formula	space group	functional	remark	result
Ba4CaTi5O15	Cm	DFT-r2SCAN	-	unit cell volume 637.0 Å³; number of formula units Z 2
orthorhombic TiNbRu₂	Pmma	DFT-PBE	-	unit cell volume (Z = 2) 122.3 Å³; volume per atom 15.28 Å³
AcSc15Te16	P-3m1	DFT-r2SCAN	-	unit cell volume 850.9 Å³; number of formula units Z 1
tetragonal Ge₃HfTi₂O₉	P4mm	SevenNet-0 (machine-learned potential)	-	unit cell volume 195.5 Å³; number of atoms in the cell 15
cubic W₇Ni	Im-3m	PET-OMat-S (machine-learned potential)	-	unit cell volume 250.0 Å³; number of formula units Z 2
tetragonal LaAs₂O₄I	P4/mmm	DFT-HSE06	-	unit cell volume (8 atoms) 130.9 Å³
tetragonal NbPt₄	I4/m	MACE-MPA-0 (machine-learned potential)	-	unit cell volume (10 atoms) 160.3 Å³
monoclinic Cu₄NiPt₄IrTe₁₁I₄	C2/m	r²SCAN+rVV10	-	unit cell volume 2625 Å³; number of atoms in the cell 100; volume per atom 26.25 Å³
rhombohedral HgZn₄Se₃Te₂	R3m	DFT-r2SCAN	-	unit cell volume (hexagonal axes) 786.5 Å³; number of formula units Z 3
orthorhombic NbCl₂I₂	Immm	PET-OMat-S+D3(BJ) (machine-learned potential)	-	unit cell volume 598.0 Å³; number of atoms in the cell 20
rhombohedral Y₂VMoO₆	R3	r²SCAN+U	-	unit cell volume (hexagonal axes, Z = 3) 370.8 Å³; volume per atom 12.36 Å³
monoclinic H₄MnO₂Cl₂	C2/m	CHGNet 0.3.0 (machine-learned potential)	not the ground state; doubtful: it relaxed to a cell whose proportions differ from the given one's by over 8%	unit cell volume 260.0 Å³; number of atoms in the cell 18
orthorhombic NaLaMn₂O₆	Imma	DFT-PBE	-	unit cell volume (Z = 4) 490.0 Å³
tetragonal Ag₉Cu	P4/mmm	DFT-r2SCAN	-	unit cell volume (10 atoms) 167.2 Å³
orthorhombic HoMnAl₄	Cmcm	DFT-PBE	-	unit cell volume 427.7 Å³; number of atoms in the cell 24; volume per atom 17.82 Å³
tetragonal CaRuC	P4/nmm	MS-PBEl	-	unit cell volume 116.3 Å³; number of atoms in the cell 6; volume per atom 19.38 Å³